According to MACE-MPA-0 (machine-learned potential), orthorhombic WMo (#67) has a unit cell volume of 126.9 Å³, a number of formula units Z of 4 and a volume per atom of 15.86 Å³.

At the DFT (PBEsol) level, tetragonal AgPt (#123) shows a cell volume of 31.41 Å³, a number of formula units Z of 1 and a volume per atom of 15.70 Å³.

According to MACE-MPA-0 (machine-learned potential), Li2AgSbS4 (I-42m) has a unit cell volume (16 atoms) of 366.8 Å³ and a volume per atom of 22.93 Å³.

At the r2SCAN meta-GGA level, CaFe2O4-type CaGa2O4 shows a conventional cell volume (28 atoms) of 287.3 Å³ and a volume per atom of 10.26 Å³.

According to PET-MAD-S 1.6 (machine-learned potential), orthorhombic ZrNb2C3 (#71) has a unit cell volume of 141.3 Å³ and a number of atoms in the cell of 12.

According to r2SCAN meta-GGA, hexagonal Ti4AlSiN2 (#187) has a volume of the unit cell of 101.2 Å³ and a number of atoms in the cell of 8.

At the r2SCAN+rVV10 level, monoclinic C6H3Cl2OTl (#14) shows a volume of the conventional unit cell (52 atoms) of 728.5 Å³.

According to r2SCAN meta-GGA, trigonal VWZn (#156) has a volume of the conventional unit cell of 43.14 Å³, a number of formula units Z of 1 and a volume per atom of 14.38 Å³.

At the DFT (PBEsol) level, tetragonal PtCu (#123) shows a unit-cell volume (2 atoms) of 26.55 Å³ and a volume per atom of 13.28 Å³.

According to SevenNet-l3i5 (machine-learned potential), tetragonal Ga2O3 (#115) has a cell volume (5 atoms) of 58.15 Å³ and a volume per atom of 11.63 Å³.

At the DFT-LDA level, TaNb2V3N6 (P31m) shows a cell volume of 137.3 Å³, a number of atoms in the cell of 12 and a volume per atom of 11.44 Å³.

According to TPSS, zinc-blende ScN has a cell volume (Z = 4) of 117.3 Å³.

At the PBE+D3(BJ) level, monoclinic Nb2O5 (#11) shows a conventional cell volume of 179.3 Å³ and a number of formula units Z of 2.

According to r2SCAN meta-GGA, tetragonal EuCuOTe (#129) has a unit cell volume (8 atoms) of 161.9 Å³ and a volume per atom of 20.24 Å³.

At the r2SCAN meta-GGA level, In2Si2O7 (P21/c) shows a unit cell volume of 261.4 Å³ and a number of formula units Z of 2.

At the r2SCAN meta-GGA level, orthorhombic TiO(SO4) (#33) shows a cell volume (Z = 4) of 373.2 Å³.

According to r2SCAN+rVV10, orthorhombic CoGe (#62) has a unit cell volume of 101.6 Å³ and a number of formula units Z of 4.

At the DFT-LDA level, rock-salt SrO (Fm-3m) shows a unit cell volume (8 atoms) of 130.8 Å³.

At the PW91 level, Ge-III shows a unit cell volume (12 atoms) of 261.1 Å³.

At the BLYP level, monoclinic Tl2TeI6 (#14) (remark: it relaxed far from the starting structure) shows a cell volume V (18 atoms) of 1061 Å³.

At the DFT-LDA level, tetragonal HfIr2Ga (#139) shows a cell volume V (Z = 2) of 120.4 Å³.

According to r2SCAN meta-GGA, orthorhombic WNi5Ir6 (#71) has a unit cell volume of 309.4 Å³ and a number of formula units Z of 2.

At the PBEsol+D3 level, rhombohedral ZnSb2Te (#160) shows a cell volume (hexagonal axes, 12 atoms) of 355.8 Å³ and a volume per atom of 29.65 Å³.

At the r2SCAN meta-GGA level, tetragonal CeOsAsN (#129) shows a volume of the unit cell of 137.4 Å³ and a number of atoms in the cell of 8.